DFT results

Crystal & Space group & System & Theory & Remark & Result \\
\hline
monoclinic francium lithium cobalt fluoride (Fr$_{2}$LiCoF$_{6}$) & C2/m & - & HSE06 hybrid DFT & - & calculated least direct gap 4.05 eV; calculated band gap with spin-orbit coupling 3.94 eV \\
monoclinic barium copper silicide (Ba$_{3}$Cu$_{4}$Si$_{4}$) & C2/m & - & r2SCAN meta-GGA & - & interband ε2 (0.5 eV) 51; interband ε2 (0.75 eV) 30; interband ε2 (1 eV) 27; interband ε2 (1.25 eV) 16; interband ε2 (1.5 eV) 15; interband ε2 (2 eV) 11 \\
rhombohedral CaI$_{2}$ (calcium iodide) & R$\bar{3}$m & - & rev-vdW-DF2 & - & lowest optical phonon at the zone centre (negative if imaginary) 69.81 cm⁻¹ \\
monoclinic Ca$_{5}$Ga$_{4}$ intermetallic & C2/m & - & r2SCAN meta-GGA & - & width of hyperbolic range 0.00 eV; mean interband ε2 from 800 to 2500 nm 26 \\
tetragonal lanthanum nickel nitride (LaNiN) & P4$_{2}$/mmc & - & DFT (PBEsol) & - & lowest optical phonon at the zone centre (negative if imaginary) 92.57 cm⁻¹ \\
Fm$\bar{3}$m CaF$_{2}$ (111) on top of C2/m Gd$_{3}$BiO$_{3}$ (001) & - & - & r2SCAN+rVV10 with HSE06 band edges & 4f levels left out & valence offset (film less substrate) -7.24 eV; conduction offset (film less substrate) 1.63 eV \\
Pmc2$_{1}$ ScAlN$_{2}$ (100) [wurtzite (11-20)] on top of Pna2$_{1}$ ZnSiN$_{2}$ (120) & - & - & r2SCAN+rVV10 with HSE06 band edges & - & valence offset (film less substrate) 1.96 eV; conduction offset (film less substrate) 1.29 eV \\
tetragonal SrLa$_{8}$ intermetallic & I4/mmm & - & r2SCAN meta-GGA & - & cohesive energy 3.64 eV/atom; density 5.72 g/cm³ \\
PtN2 & Pa-3 & -0.8% biaxial strain in the (001) plane & DFT (PBEsol) & doubtful & hole mass (harmonic mean over directions) 0.274 m_e \\
triclinic VCrRu$_{10}$ intermetallic & P1 & - & DFT (PBEsol) & - & density of states within about 0.4 eV of the Fermi level 0.917 states/eV per atom; energy of mixing from CrRu5 and VRu5 in the Cm structure -0.035 meV/atom \\
orthorhombic ytterbium nickel silicide (YbNiSi$_{2}$) & Cmcm & - & r2SCAN meta-GGA & - & elastic constant (C11) 183 GPa; elastic constant (C12) 75.4 GPa; elastic constant (C13) 45.9 GPa; elastic constant (C22) 189 GPa; elastic constant (C23) 105 GPa; elastic constant (C33) 232 GPa \\
orthorhombic cerium zirconium fluoride (CeZr$_{2}$F$_{11}$) & Ibam & - & r2SCAN+U & - & calculated band gap 2.01 eV \\
Cd2Hg3SSeTe3 & Cm & - & HISS & - & hole mass (harmonic mean over directions) 0.155 m_e; energy of mixing from Cd5SSeTe3 and Hg5SSeTe3 in the Cm structure -5.855 meV/atom \\
rhombohedral SrNi$_{2}$Ir intermetallic & R3m & - & r2SCAN meta-GGA & - & states at the Fermi level per eV per atom of its element (Sr 4d) 0.065; states at the Fermi level per eV per atom of its element (Ni 3d) 0.82; states at the Fermi level per eV per atom of its element (Ir 5d) 0.96 \\
tetragonal strontium silver selenide (SrAg$_{2}$Se$_{2}$) & I4$_{1}$/amd & (100) surface plane & r2SCAN meta-GGA & - & surface energy 0.29 J/m2 \\
tetragonal TaCu$_{3}$ intermetallic & P4/mmm & - & DFT (PBEsol) & without LO-TO splitting & top optical phonon 247 cm-1 \\
tetragonal cesium molybdenum fluoride (Cs$_{2}$MoF$_{5}$) & P4/mmm & under biaxial strain of -1.5% in the (001) plane & HSE06 hybrid DFT & not the ground state & lowest optical phonon at the zone centre (negative if imaginary) 42.47 cm⁻¹ \\
Ti4PtCu3 & Pmm2 & - & PET-OMat-S (machine-learned potential) & without LO-TO splitting & top optical phonon 301 cm-1 \\
Sn3Ge9Si2 & P1 & neutral Ge vacancy (site 8 of 9), 28-atom cell & DFT (PBEsol) & - & density of states within about 0.4 eV of the Fermi level 0.220 states/eV per atom \\
tetragonal Sr$_{2}$Au$_{4}$GeSb$_{3}$ & P$\bar{4}$m2 & - & r2SCAN+rVV10 & - & energy of formation -0.55 eV/atom \\
wurtzite InAs & P63mc & +2% uniaxial strain along [0001] & r2SCAN meta-GGA & - & mean transverse strain -0.387 % \\
TlTaS3 & Pnma & - & r2SCAN meta-GGA & - & energy of formation -0.96 eV/atom \\
rhombohedral Hf$_{2}$FeCo$_{3}$ intermetallic & R$\bar{3}$m & - & r2SCAN meta-GGA & - & electrons per atom (filled shells, Hf 5d) 3.2; band centre from the Fermi level (filled shells, Hf 5d) -2.76 eV; electrons per atom (filled shells, Fe 3d) 6.7; band centre from the Fermi level (filled shells, Fe 3d) -3.02 eV; electrons per atom (filled shells, Co 3d) 7.8; band centre from the Fermi level (filled shells, Co 3d) -2.60 eV \\
Ba2PO3N & Pnma & - & r2SCAN meta-GGA & - & percent change of axes for 1 percent of volume (a) 0.26; percent change of axes for 1 percent of volume (b) 0.37; percent change of axes for 1 percent of volume (c) 0.37 \\
tetragonal WGe$_{2}$ (tungsten digermanide) & I4/mmm & - & r2SCAN meta-GGA & - & width of hyperbolic range 0.00 eV; mean interband ε2 from 800 to 2500 nm 4.2 \\
CaNiCu2 & R-3m & - & r2SCAN meta-GGA & - & colour CIELAB (L*) 81; colour CIELAB (a*) -1; colour CIELAB (b*) 2; colour CIELAB (C*) 2 \\
orthorhombic scandium zinc sulfide (Sc$_{2}$ZnS) & Cmcm & - & r2SCAN meta-GGA & metallic, and in good metals electrons carry most of the heat & bulk over shear modulus 1.80; longitudinal sound speed 6.16 km/s; transverse sound speed 3.48 km/s; mean sound speed 3.87 km/s; Debye temperature 436 K; minimum lattice thermal conductivity 1.0 W/(m K) \\
CoTaTe2 & P21/c & - & r2SCAN meta-GGA & - & largest atomic moment 1.11 μB; magnetisation 0.00 T; size of the spin polarisation at Fermi level 0.00 %; lead of parallel spins over the best other order -29 meV per magnetic atom \\
orthorhombic scandium aluminum nitride (ScAlN$_{2}$) & Pmc2$_{1}$ & - & r2SCAN meta-GGA & - & mean linear thermal expansion (200 K) 2.2 ppm/K; mean linear thermal expansion (300 K) 3.7 ppm/K; mean linear thermal expansion (400 K) 4.6 ppm/K; mean linear thermal expansion (500 K) 5.1 ppm/K; mean linear thermal expansion (700 K) 5.7 ppm/K; mean linear thermal expansion (1000 K) 6.0 ppm/K \\
I-copper tungsten sulfide & - & hydrogen interstitial defect & r2SCAN+rVV10 with HSE06 band edges & - & transition level above valence band (+1/0) 1.26 eV; transition level below conduction band (+1/0) 1.07 eV; transition level above valence band (0/-1) 2.05 eV; transition level below conduction band (0/-1) 0.28 eV \\
tetra-auricupride (AuCu) & - & silver replacing gold, doped with 12.5% silver & r2SCAN meta-GGA & - & change in volume per atom -0.105 % \\
cubic sodium tetraselenophosphate & - & - & r2SCAN meta-GGA & signs depend on the cell's orientation & ions' part of the Pockels coefficient (r41) 0.06 pm/V \\